Simulation summary

Mn₂Fe (space group P-3m1) | r²SCAN | ρ 6.97 g/cm³ | E_hull (compound itself excluded from the hull) 68 meV per atom | cohesive energy (E_coh) 3.64 eV/atom | density of states at the Fermi level 0.80 per eV per atom
KGa₂Sn₂ (space group I4/mmm) | r²SCAN | fraction of incident solar radiation absorbed by a flat surface 40 % | plasmonic FOM (−Re ε/Im ε) at 555 nm 0.00 | R(555 nm) 43 % | luminous transmittance in daylight (10 nm film) 28 % | polarised reflectance contrast ΔR at 555 nm 14 points | second-highest principal plasma energy divided by the highest 1
MnF₃ (space group R-3), transition: Curie | r²SCAN linear response | mean-field T_C from linear-response exchange parameters 579 K | linear-response spin-wave stiffness constant 171 meV Å²
defect chalcopyrite ZnIn₂Se₄ | perturbation theory for the dielectric response (r²SCAN) | high-frequency dielectric constant ε_∞ used in the polaron model 6.88
LiPbIrF₆ (space group P312) | r²SCAN | net magnetic moment μ 0.00 Bohr magnetons per atom
LaCu₃Al₂ (space group Cmmm) | r²SCAN | theoretical band gap E_g 0.00 eV
Ho2S3 (space group Immm) | HSE (remark: 4f levels left out) | theoretical band gap E_g 2.47 eV; vs lab value: Ho2S3 (monoclinic, P21/m): band gap = 2.58 eV
Ca₃NbO₄ (space group Pm-3m) | GGA-PBE | theoretical band gap E_g 0.00 eV
Cs3FeO3 (space group C2/m) | r²SCAN+rVV10 | mean atomic volume 22.7 A^3/atom
Ti5MoSnB2 (space group Pm) | GGA-PBE | net magnetic moment μ 0.00 Bohr magnetons per atom
Rb₂Pd₃PtO₆ (space group R-3m) | r²SCAN | highest zone-centre vibrational wavenumber excluding the longitudinal-optical (LO) shift 586 cm-1 | fraction of the total IR intensity in the strongest line 40 % | band strength A of the most intense infrared absorption 1840 km/mol per formula unit | volume-normalized sum of all IR mode intensities 21.65 km/mol per Å³
CuAu-ordered InGaSb2 (space group P-4m2) | PET-OMat-S (machine-learned potential) | mean atomic volume 33.2 A^3/atom
HgTaS2 (space group P63/mmc) | r²SCAN+rVV10 | ρ 8.63 g/cm³ | E_hull (compound itself excluded from the hull) 34 meV per atom | cohesive energy (E_coh) 4.70 eV/atom | density of states at the Fermi level 0.47 per eV per atom
Ca3Mg3PdAl2 (space group P-62m), wavelength: 532, thickness: 10 | r²SCAN | minimum plasma energy over polarizations 3.91 eV | R(532 nm) 66 % | plasmonic FOM (−Re ε/Im ε) at 532 nm 0.98 | L* 85 | redness (a*) 0.00 | yellowness (b*) 1
InIr₂NbS₆ (space group R3) | r²SCAN+rVV10 | ρ 5.85 g/cm³ | E_hull (compound itself excluded from the hull) 219 meV per atom | cohesive energy (E_coh) 4.89 eV/atom
layered LiRhO₂, ε_[11-20] = +0.8%, uniaxial | GGA-PBEsol | theoretical band gap E_g 1.33 eV